Computed values

compound  symmetry  case  theory  remark  result
Ta$_{2}$Ni$_{2}$Ir  P4/mbm, No. 127  -  r²SCAN  -  mean Bader basin volume (Ta) 12.5 Å³; mean Bader basin volume (Ni) 12.5 Å³; mean Bader basin volume (Ir) 19.8 Å³
Sc$_{4}$InSe$_{6}$  Cmcm, No. 63  -  r²SCAN  -  states at the Fermi level per eV per atom of its element (Sc 3d) 0.63; states at the Fermi level per eV per atom of its element (In 5s) 0.041; states at the Fermi level per eV per atom of its element (In 5p) 0.069; states at the Fermi level per eV per atom of its element (Se 4p) 0.048
C$_{6}$H$_{5}$IN$_{2}$O$_{2}$  P-1, No. 2  -  r²SCAN+rVV10  -  electron mass (at 24° from [10−1]) 1.8 m_e; electron mass (at 19° from [1−11]) 7.9 m_e; electron mass (at 7° from b) 17 m_e
Sc$_{2}$AgGa$_{2}$  C2/m, No. 12  -  r²SCAN  -  reflectance (450 nm) 41 %; reflectance (550 nm) 47 %; reflectance (633 nm) 49 %; reflectance (650 nm) 50 %
β-Al$_{0.75}$Ga$_{1.25}$O$_{3}$/β-Al$_{0.25}$Ga$_{1.75}$O$_{3}$ (substrate: β-Ga$_{2}$O$_{3}$(−201))  -  -  a dielectric-dependent hybrid+SOC  this method failed a lab check: barrier for holes  hole barrier from the first layer into the second -0.0825 eV
Ir$_{3}$Pt  P4/mmm, No. 123  neutral vacant Pt site, 48-atom cell, Ir-rich  LAK  doubtful: it includes the strain energy of another functional's geometry  formation energy 0.69 eV
WAl$_{4}$  Cm, No. 8  at 300 K  r²SCAN  metallic, and in good metals electrons carry most of the heat; the lattice part leaves out scattering by electrons, so may be too high  lattice thermal conductivity 4.6 W/(m K); isotopically pure lattice thermal conductivity 4.7 W/(m K); lattice thermal conductivity in 100 nm grains 3.3 W/(m K); lattice thermal diffusivity 2.0 mm²/s; isochoric heat capacity 2.30 MJ/(m³ K); heat capacity weighted anharmonic linewidth percent of frequency 1.6
Sc6CSe3S2  C2/m  -  r²SCAN  -  volume 18.2 Å³/atom
Ga(SO4)F  P-1  -  r²SCAN  -  highest polar longitudinal frequency 1269 cm-1
Cs$_{2}$S (001) (Pnma) grown on SrTiO$_{3}$ (100) (Pm-3m)  -  -  r²SCAN+rVV10  -  work of separation 0.552 J/m²; shortest distance across 2.37 Å; interface dipole -1.65 eV
ZrMnAu$_{2}$  P2$_{1}$/m, No. 11  -  r²SCAN  -  density 12.38 g/cm³; energy above competing phases 108 meV/atom; cohesive energy 4.37 eV/atom; states at Fermi level 0.45 per eV per atom
K$_{2}$ZrTaO$_{6}$  Fm-3m, No. 225  substitutional Sn on the Zr site, 1 in 4  HSE06  -  density of states within about 0.4 eV of the Fermi level 0.397 states/eV per atom